Calculated properties

Crystal	Space group	Functional	Remark	Result
rhombohedral N₂W	R3̄m, #166	PBEsol	-	volume of the unit cell (hexagonal axes, 9 atoms) 86.78 Å³
monoclinic HgS₂Sr	C2/m, #12	HSEsol	-	volume of the unit cell (Z = 2) 238.9 Å³
orthorhombic BeCl₃Cs	Pnma, #62	r2SCAN+rVV10	-	volume of the unit cell (20 atoms) 543.0 Å³
tetragonal AgCuSe₄SiSr	I4̄, #82	r2SCAN+rVV10	-	volume of the unit cell (Z = 2) 374.7 Å³
tetragonal CuNiP₂Y	I4̄m2, #119	HSE12s+SOC	-	volume of the unit cell (Z = 2) 144.4 Å³
tetragonal Co₄Ga₅Pd	P4/mmm, #123	r2SCAN	-	volume of the unit cell 122.4 Å³; number of atoms in the cell 10
orthorhombic NaO₃Ta	Pnma, #62	PBE	-	volume of the unit cell 242.6 Å³; number of formula units Z 4
cubic Ag₆AsO₈P	P23, #195	PBEsol	-	volume of the unit cell (16 atoms) 219.8 Å³
monoclinic Bi₂CsS₄Tl	P2/m, #10	r2SCAN+rVV10	-	volume of the unit cell (8 atoms) 228.1 Å³
orthorhombic Fe₅Ge₂Si	Fmmm, #69	PET-OMat-S (machine-learned potential)	not the ground state	volume of the unit cell (Z = 4) 361.2 Å³
orthorhombic Cs₅P₂Pd	Cmcm, #63	r2SCAN	-	volume of the unit cell 1942 Å³; number of atoms in the cell 32; volume per atom 60.70 Å³
orthorhombic NSeTa	Pmmn, #59	r2SCAN	-	volume of the unit cell 116.5 Å³; number of atoms in the cell 6; volume per atom 19.41 Å³
trigonal C₄HfSiTi₂	P3m1, #156	r2SCAN-L	-	volume of the unit cell (8 atoms) 104.4 Å³
cubic AuO₂	Fd3̄m, #227	MACE-MPA-0 (machine-learned potential)	-	volume of the unit cell (48 atoms) 781.0 Å³
cubic LiMgP	P4̄3m, #215	LAK	-	volume of the unit cell 218.2 Å³; number of atoms in the cell 12
cubic AlY₃	Pm3̄m, #221	PBEsol	-	volume of the unit cell (4 atoms) 104.7 Å³; volume per atom 26.18 Å³
hexagonal GeNi	P6₃/mmc, #194	SCAN+rVV10	-	volume of the unit cell 53.47 Å³; number of formula units Z 2
monoclinic Ca₂Gd₂O₅	C2/m, #12	r2SCAN	-	volume of the unit cell (54 atoms) 779.8 Å³
orthorhombic BaSi	Cmcm, #63	r2SCAN+rVV10	-	volume of the unit cell 248.6 Å³; number of formula units Z 4
Zr2PI2	P-3m1	r2SCAN+rVV10	-	volume of the unit cell (Z = 1) 133.1 Å³
Cs3RbAs4H4	P1	PBEsol	doubtful: it relaxed to a cell whose proportions differ from the given one's by over 8%	volume of the unit cell 322.2 Å³; number of atoms in the cell 12
rhombohedral Hf₃Mg₂N₅	R3̄m, #166	r2SCAN	-	volume of the unit cell (hexagonal axes) 337.2 Å³; number of atoms in the cell 30; volume per atom 11.24 Å³
HAlO2	R3m	PBEsol	-	volume of the unit cell (hexagonal axes) 92.95 Å³; number of formula units Z 3
tetragonal N₇NiTi₆	I4/mmm, #139	r2SCAN	-	volume of the unit cell (28 atoms) 263.2 Å³
trigonal GeMn₂O₆	P3̄1m, #162	r2SCAN	-	volume of the unit cell (9 atoms) 81.00 Å³; volume per atom 9.000 Å³
orthorhombic BaNi₂Zn₃	Cmcm, #63	r2SCAN	-	volume of the unit cell 423.8 Å³; number of formula units Z 4
monoclinic AlGaIn₂N₄	C2, #5	PBEsol	doubtful: it relaxed to a cell whose proportions differ from the given one's by over 8%	volume of the unit cell 207.8 Å³; number of atoms in the cell 16
orthorhombic InO₆TaTlW	Imma, #74	r2SCAN	-	volume of the unit cell 590.4 Å³; number of formula units Z 4
rhombohedral Mg₂NY	R3̄m, #166	HSE06	-	volume of the unit cell (hexagonal axes) 231.2 Å³; number of atoms in the cell 12
orthorhombic As₄Ga₃In₂Sb	Imm2, #44	WC	-	volume of the unit cell (20 atoms) 531.2 Å³
tetragonal Al₄Mg₅Zn₄	I4/m, #87	r2SCAN	-	volume of the unit cell (26 atoms) 470.3 Å³
InSbGeSe4	R3m	rVV10	-	volume of the unit cell (hexagonal axes, Z = 3) 551.4 Å³